Computed values

According to r2SCAN meta-GGA, La5Rh2Sb (I4/mcm) has an energy above the convex hull of 34 meV atom⁻¹, a cohesive energy of 4.96 eV atom⁻¹, a DOS at EF of 0.72 per eV per atom, a bare Sommerfeld coefficient of 13.60 mJ/(mol K²), a ρ of 7.32 g/cc and a formation energy per atom including spin-orbit coupling of -0.825 eV atom⁻¹.
According to r2SCAN meta-GGA, Ag2Au3In2 (C2/m) has an energy above the convex hull of 71 meV atom⁻¹, a cohesive energy of 3.09 eV atom⁻¹, a DOS at EF of 0.29 per eV per atom, a bare Sommerfeld coefficient of 4.76 mJ/(mol K²), a ρ of 13.17 g/cc and a formation energy per atom including spin-orbit coupling of -0.117 eV atom⁻¹.
At the PBEsol+DMFT level, Ni7Al (I4/mmm) (biaxial ε∥ = +0.75%, (100) plane) shows an electronic specific heat coefficient Cel/T of 83.12 mJ/(mol K²).
According to r²SCAN, quasi-harmonic to first order, at constant pressure, with the electrons' part, if any, BeSiO3 (Ibam) has a r2SCAN isobaric heat capacity at 300 K of 71.5 J/(mol K).
According to r2SCAN meta-GGA, Ta10Nb (C2/m) has an energy above the convex hull of 9 meV atom⁻¹, a cohesive energy of 7.82 eV atom⁻¹, a DOS at EF of 1.24 per eV per atom, a bare Sommerfeld coefficient of 32.2 mJ/(mol K²), a ρ of 15.91 g/cc and a formation energy per atom including spin-orbit coupling of -0.001 eV atom⁻¹.
At the PBEsol+DMFT level, YCo2P2 (P4/nmm) shows an electronic specific heat coefficient Cel/T of 12.765 mJ/(mol K²).
According to PBEsol+DMFT at 600 K with a fixed double counting, ZrNiSb (Pnma) has a DMFT magnetic-ion character of the band-edge states (lesser of the two edge values, 0 if there is no gap or a broad band defines it) of 0.00 % and an electronic heat capacity coefficient by DMFT of 3.99 mJ/(mol K²).
At the r²SCAN+rVV10 level, a-Si–Al–Ca–O (18.4 at.% Si, 12.8 at.% Al, 6.4 at.% Ca and 62.4 at.% O) (remark: a learned potential made the glass) shows a phonon entropy at 300 K of 1.82 k_B per atom and a zero point energy EZP of 94.4 meV atom⁻¹.
At the r²SCAN+U level, SrCo2(PO4)2 (P-1) shows a heat capacity Cv at 50 K of 46 J/(mol K), a heat capacity Cv at 100 K of 104 J/(mol K), a heat capacity Cv at 200 K of 177 J/(mol K), a heat capacity Cv at 298 K of 221 J/(mol K), a heat capacity Cv at 600 K of 285 J/(mol K) and a heat capacity Cv at 1000 K of 308 J/(mol K).
At the r²SCAN+rVV10 level, Ac2Ni2Se (R-3m) shows an energy above the convex hull of 0.0 meV atom⁻¹, a cohesive energy of 5.04 eV atom⁻¹, a DOS at EF of 0.82 per eV per atom, a bare Sommerfeld coefficient of 9.70 mJ/(mol K²), a ρ of 8.60 g/cc and a formation energy per atom including spin-orbit coupling of -1.004 eV atom⁻¹.
At the r2SCAN meta-GGA level, Zr2ZnAl2 (C2/m) shows an energy above the convex hull of 53 meV atom⁻¹, a cohesive energy of 4.49 eV atom⁻¹, a DOS at EF of 0.61 per eV per atom, a bare Sommerfeld coefficient of 7.20 mJ/(mol K²) and a ρ of 5.41 g/cc.
According to r²SCAN+rVV10, Au2UI8 (P-1) has an energy above the convex hull of 39 meV atom⁻¹, a cohesive energy of 2.76 eV atom⁻¹, a DOS at EF of 0.09 per eV per atom, a bare Sommerfeld coefficient of 2.4 mJ/(mol K²), a ρ of 6.44 g/cc and a formation energy per atom including spin-orbit coupling of -0.470 eV atom⁻¹.